First-principles data

formula	space group	method	remark	result
orthorhombic BaCu2S4Si	I222	r²SCAN+SOC	-	undoped Seebeck coefficient with scattering by density of states (900 K) -358 μV/K
monoclinic bismuth selenide (BiSe2)	C2/m	HSE06+SOC	-	undoped Seebeck coefficient with scattering by density of states (300 K) -615 μV/K; undoped Seebeck coefficient with scattering by density of states (600 K) -382 μV/K; undoped Seebeck coefficient with scattering by density of states (900 K) -264 μV/K
hexagonal barium copper arsenide (BaCuAs)	P-6m2	HSE06+SOC	-	undoped Seebeck coefficient with scattering by density of states (600 K) 405 μV/K; undoped Seebeck coefficient with scattering by density of states (900 K) 273 μV/K
tetragonal Ru-Ga compound RuGa3	P4_2/mnm	r²SCAN+SOC	The undoped crystal's own electrons and holes change the coefficient by 10 μV/K or more up to 10¹⁸ per cm³ at 600 K and up to 10¹⁹ at 900 K, and the second set's often at heavier doping and lower temperature too. Those values hang on the gap, and on giving electrons and holes the same relaxation time. HSE06 gives these bands a gap of 0.80 eV	undoped Seebeck coefficient with scattering by density of states (300 K) 599 μV/K; undoped Seebeck coefficient with scattering by density of states (600 K) 413 μV/K; undoped Seebeck coefficient with scattering by density of states (900 K) 300 μV/K
hexagonal tungsten molybdenum sulfide (WMoS4)	P-6m2	r²SCAN+SOC	The undoped crystal's own electrons and holes change the coefficient by 10 μV/K or more up to 10¹⁸ per cm³ at 900 K, and the second set's often at heavier doping and lower temperature too. Those values hang on the gap, and on giving electrons and holes the same relaxation time. r2SCAN usually makes a gap too narrow. HSE06 gives these bands a gap of 1.34 eV	undoped Seebeck coefficient with scattering by density of states (600 K) 589 μV/K; undoped Seebeck coefficient with scattering by density of states (900 K) 428 μV/K
AgScSeS	R3m	HSE06+SOC	-	undoped Seebeck coefficient with scattering by density of states (900 K) 816 μV/K
ZrSe2S	P21/m	HSE06+SOC	-	undoped Seebeck coefficient with scattering by density of states (600 K) -1042 μV/K; undoped Seebeck coefficient with scattering by density of states (900 K) -712 μV/K
orthorhombic strontium gallium phosphide (Sr3GaP3)	Cmce	HSE06+SOC	-	undoped Seebeck coefficient with scattering by density of states (900 K) -653 μV/K
Sc2TeSe2	Immm	HSE06+SOC	-	undoped Seebeck coefficient with scattering by density of states (600 K) 885 μV/K; undoped Seebeck coefficient with scattering by density of states (900 K) 575 μV/K
AuCl	I41/amd	r²SCAN+SOC	-	undoped Seebeck coefficient with scattering by density of states (900 K) -786 μV/K
monoclinic CuLaSTe	P2_1/c	r²SCAN+SOC	The undoped crystal's own electrons and holes change the coefficient by 10 μV/K or more up to 10¹⁸ per cm³ at 600 K and up to 10¹⁹ at 900 K, and the second set's often at heavier doping and lower temperature too. Those values hang on the gap, and on giving electrons and holes the same relaxation time. r2SCAN usually makes a gap too narrow. HSE06 gives these bands a gap of 0.87 eV	undoped Seebeck coefficient with scattering by density of states (300 K) 214 μV/K; undoped Seebeck coefficient with scattering by density of states (600 K) 35 μV/K; undoped Seebeck coefficient with scattering by density of states (900 K) -23 μV/K
monoclinic BaO8P2Pd	C2/m	r²SCAN+SOC	The undoped crystal's own electrons and holes change the coefficient by 10 μV/K or more up to 10¹⁸ per cm³ at 900 K, and the second set's often at heavier doping and lower temperature too. Those values hang on the gap, and on giving electrons and holes the same relaxation time. r2SCAN usually makes a gap too narrow. HSE06 gives these bands a gap of 2.62 eV	undoped Seebeck coefficient with scattering by density of states (600 K) -163 μV/K; undoped Seebeck coefficient with scattering by density of states (900 K) -41 μV/K
MgAgAs-type ErPdSb	-	HSE06	-	undoped Seebeck coefficient with scattering by density of states (300 K) 681 μV/K; undoped Seebeck coefficient with scattering by density of states (600 K) 356 μV/K; undoped Seebeck coefficient with scattering by density of states (900 K) 247 μV/K
monoclinic CuGe2P3	Cc	HSE06+SOC	-	undoped Seebeck coefficient with scattering by density of states (300 K) -336 μV/K; undoped Seebeck coefficient with scattering by density of states (600 K) -275 μV/K; undoped Seebeck coefficient with scattering by density of states (900 K) -206 μV/K
tetragonal Pt-Cu-Al compound Pt2CuAl	P4/mmm	r²SCAN+SOC	The undoped crystal's own electrons and holes change the coefficient by 10 μV/K or more up to 10²¹ per cm³ at 300 K, up to 10²¹ at 600 K and up to 10²¹ at 900 K, and the second set's often at heavier doping and lower temperature too. Those values hang on the overlap, and on giving electrons and holes the same relaxation time	undoped Seebeck coefficient with scattering by density of states (300 K) 6 μV/K; undoped Seebeck coefficient with scattering by density of states (600 K) 11 μV/K; undoped Seebeck coefficient with scattering by density of states (900 K) 12 μV/K
MgNi2H3	Cmce	r²SCAN+SOC	The undoped crystal's own electrons and holes change the coefficient by 10 μV/K or more up to 10²⁰ per cm³ at 300 K, up to 10²¹ at 600 K and up to 10²¹ at 900 K, and the second set's often at heavier doping and lower temperature too. Those values hang on the overlap, and on giving electrons and holes the same relaxation time. r2SCAN can close a real gap	undoped Seebeck coefficient with scattering by density of states (300 K) -16 μV/K; undoped Seebeck coefficient with scattering by density of states (600 K) -32 μV/K; undoped Seebeck coefficient with scattering by density of states (900 K) -46 μV/K